Computed values

## hexagonal AuSb in P6₃/mmc, no. 194
DFT (r2SCAN) results
energy above hull (E_hull): 60 meV atom⁻¹
cohesive energy per atom: 2.97 eV atom⁻¹
density of states at the Fermi energy: 0.42 per eV per atom
bare electronic specific heat coefficient γ: 1.98 mJ/(mol K²)
mass per unit volume: 11.16 g cm⁻³
spin-orbit-corrected formation energy per atom: 0.011 eV atom⁻¹